First-principles data

Fr2NaAlF6 (R-3m, rhombohedral) was studied in r2SCAN, where its number of electrons in occupied 3p states per Al atom equals 0.5, its DOS-weighted average of E − E_VBM over occupied Al 3p states equals -2.80 eV, its number of electrons in occupied 2p states per F atom equals 5.8 and its DOS-weighted average of E − E_VBM over occupied F 2p states equals -1.24 eV.
Pnma PdSi(101) on I4/m Ga2Te5(100) was studied in r2SCAN+rVV10, where its shortest interfacial contact distance equals 2.64 Å and its interface dipole potential step ΔV equals -0.84 eV.
Within r2SCAN+rVV10, Ba5Ga4Te4S7 (Imm2, orthorhombic) (remark: without LO-TO splitting) is found to have a highest optical phonon frequency at Γ of 389 cm⁻¹.
Within r2SCAN+rVV10, Cl at the F position in Pb2SO4F2 (C2/c, monoclinic) (1/8 substitution) is found to have a calculated largest spacing between adjacent energy levels near the Fermi level of 4.106 eV and a calculated ε(lowest unoccupied) − ε(highest occupied) of 4.106 eV.
Within r2SCAN, MgAlO(PO4) (P21/c, monoclinic) is found to have a pressure shift rate of the highest-frequency vibrational mode of 2.8 cm-1/GPa, a mode Grüneisen parameter γ of the highest optical phonon of 0.22, a lowest mode Grüneisen parameter γ_i, excluding modes below 50 cm-1 of -3.9 and a bulk modulus of 90 GPa.
Ga2Al2PAs3 (R3m) was studied in B1WC, where its calculated min. direct gap equals 2.149 eV.
Within r2SCAN, Cu69Hf31 glass (at.%) (remark: a learned potential made the glass; this method failed its lab check) is found to have a total thermal conductivity κ_tot at 600 K of 9.50 W/m-K.
HfTiOS (R3m, rhombohedral) was studied in HSE06, where its N(E) within ~0.2 eV of E_F equals 0.346 states/eV per atom and its average band velocity magnitude at E_F equals 4.614 10⁵ m/s.
Ti3NbC3 (Cmcm, orthorhombic) was studied in LDA, where its calculated band-gap energy equals 0.00 eV.
Sc3RhAl3Sn2 (P-62m, hexagonal) was studied in r2SCAN, where its cell volume per atom equals 19.4 Å^3/atom.
Within r2SCAN, the (100) surface plane of ZnBeSe2 (P-4m2, tetragonal) (BeSe termination above ZnSe, from the bulk band edges) is found to have a surface ionization energy of 6.04 eV.
Within r2SCAN, ScAuAl2 (Cmcm, orthorhombic) is found to have a real relative permittivity (n² − k²) at 633 nm of 3.6 and an imaginary permittivity ε″ at 633 nm of 27.
Within HSE06 + SOC, IrSiS (P21/c, monoclinic) is found to have a σ/τ (undoped, best-conducting axis, 900 K) of 0.00031 ×10¹⁸ per Ω m s, a second-highest principal conductivity over scattering time at 900 K without doping of 0.00025 ×10¹⁸ per Ω m s and a relaxation-time-normalized conductivity at 900 K (undoped, third-highest principal value) of 0.00022 ×10¹⁸ per Ω m s.
MoIr7 (P-6m2) was studied in PET-OMat-S (machine-learned potential), where its softest optical mode frequency at q = 0 (negative if unstable) equals 80.75 cm⁻¹.
Within BLYP, CuBi2S4 (C2/m, monoclinic) is found to have a calculated band-gap energy of 0.00 eV.
Within r2SCAN+rVV10, Rb2Zn2SnTe4 (C2/m) is found to have an E_hull of 20 meV per atom, a crystal binding energy relative to isolated atoms of 2.80 eV atom⁻¹, a ρ of 5.12 g/cm³ and an energy of formation including the spin-orbit interaction of -0.732 eV atom⁻¹.
Within HSE06, C at the P position in BeSnAsP (I212121, orthorhombic) is found to have an E(-1/0) - E_VBM of 0.03 eV and an E_CBM - E(-1/0) of 1.35 eV.
Within r2SCAN, CaAu2Al2 (P4/nmm, tetragonal) is found to have a bare Drude plasma energy of 5.28 eV, a minimum Drude plasma frequency over polarization directions of 3.10 eV, a lowest volume plasmon energy E_p of 8.54 eV, a localized surface plasmon resonance quality factor −ε_1/ε_2 at 633 nm of 0.99, a solar absorptance of an opaque sample of 27 % and a luminous transmittance of a 10 nm thick film of 31 %.
BaC2O2N2 (barium cyanate) (R-3c, rhombohedral) was studied in r2SCAN, where its vib. free energy (50 K) equals 118 meV per atom, its vib. free energy (100 K) equals 116 meV per atom, its vib. free energy (200 K) equals 106 meV per atom, its vib. free energy (298 K) equals 91 meV per atom, its vib. free energy (600 K) equals 17 meV per atom and its vib. free energy (1000 K) equals -127 meV per atom.
Within r2SCAN+rVV10 with HSE06 band edges, a cubic RuAl (110)/rhombohedral CuInO2 (01-12) Schottky contact (remark: this method failed a lab check: a barrier's change between two metals on one substrate) is found to have an n-type Schottky barrier of 0.15 eV and a p-type Schottky barrier of 1.54 eV.
Within r2SCAN+rVV10 with HSE06 band edges, an Ag self-interstitial in Ag2HgI4 (silver tetraiodomercurate) (P-42m, tetragonal) (reservoirs: phases into which the host would decompose) is found to have a charge-state +1 formation energy (E_F at the VB maximum) of -0.64 eV.
Within r2SCAN+rVV10, RbKThBr6 (P-31c, trigonal) is found to have a m_h* (ab plane) of 13 m0 and a m_h* along c of 3.1 m0.
Within r2SCAN, LaMgAu4Ga2 (R-3m, rhombohedral) is found to have a real relative permittivity (n² − k²) at 633 nm of -9.6 and an imaginary permittivity ε″ at 633 nm of 15.
The (001) surface plane of Cu(IO3)2 (copper(II) iodate) (P21/m, monoclinic) (2 O termination above I, from the bulk band edges) was studied in HSE06, where its surface ionization energy equals 7.28 eV.
Within r2SCAN, HfAu4Zn3 (P4/mmm) is found to have a Bader partial charge averaged over Hf sites of 1.89 e, a Bader partial charge averaged over Au sites of -0.87 e and a Bader partial charge averaged over Zn sites of 0.53 e.
ordered MgTe0.25Se0.25S2.5 (P-1, triclinic) (under an applied pressure of 2 GPa) was studied in r2SCAN, where its calculated band-gap energy equals 0.00 eV.
Within r2SCAN, K4TcO5 (I4, tetragonal) is found to have an in-plane electron effective mass m*_ab of 7.6 m0 and an electron effective mass m_e* along the c direction of 22 m0.
Within r2SCAN, Mo3C2 (R-3c) is found to have an imaginary part of the interband dielectric function at 3 eV of 16 and an imaginary part of the interband dielectric function at 5 eV of 12.
MgF2 (110) with a W (110) overlayer was studied in r2SCAN+rVV10 (remark: this method failed a lab check: a work of adhesion's change between two substrates), where its interface separation energy equals 0.73 J/m2, its work of adhesion W_ad (at most 2γ_metal) equals 0.73 J/m2 and its angle of contact equals 145 degrees.
CrV3O9 (C2/c, monoclinic) was studied in r2SCAN+U, where its first-neighbor distance r(V–O) equals 1.66 Å and its first-neighbor distance r(Cr–O) equals 1.95 Å.
Within PBEsol, the (110) surface plane of HfTiAuCu (P4mm, tetragonal) (thickness t = 4.6 Å) is found to have a work function of 4.32 eV.
Hf4Zn2CN (P-3m1, trigonal) was studied in r2SCAN, where its V_zz(N) equals -0.50 ×10²¹ V/m², its quadrupole asymmetry parameter for nitrogen equals 0.00, its magnitude of C_Q(N) equals 0.248 MHz and its N NQR frequency ν_NQR (highest line) equals 0.186 MHz.